{"formula": "ScMgZrZn", "sg": "P4mm", "xc": "r2SCAN", "bulk elastic modulus [GPa]": 71}
{"formula": "MgGeP", "sg": "P-3m1", "xc": "r2SCAN", "bulk elastic modulus [GPa]": 60}
{"formula": "YZnBC", "sg": "P4/nmm", "xc": "HSE06", "bulk elastic modulus [GPa]": 121}
{"formula": "IrPTe", "sg": "P213", "xc": "r2SCAN", "bulk elastic modulus [GPa]": 168}